Simulation summary

C₆H₁₆F₂N₂O₆SU (space group P-1) was studied in r²SCAN+rVV10, where its B/G ratio equals 2.63, its speed of sound (longitudinal) equals 3.93 km s⁻¹, its shear wave velocity equals 1.98 km s⁻¹, its average sound velocity equals 2.22 km s⁻¹, its Debye temp. equals 317 K and its glass limit of κ_lat equals 1.0 W/(m·K).
Cu₂AlBr₈ (space group P-1) was studied in r²SCAN+rVV10, where its E_hull equals 76 meV/atom, its cohesive energy (E_coh) equals 2.78 eV per atom and its ρ_calc equals 4.56 g/cm³.
Mg on Al's site in BaAl(BO3)F2 (space group P-62c) was studied in r²SCAN with HSE06 band edges, where its unpaired-spin count for q = +1 equals 2, its unpaired-spin count for q = 0 equals 1 and its unpaired-spin count for q = -1 equals 0.00.
Ag₂SnSSe₂ (space group Cmc2₁) was studied in r²SCAN (remark: doubtful: the gap is so narrow that the bands may be inverted), where its harmonic average of the effective mass of holes over crystal directions equals 1.205 m₀.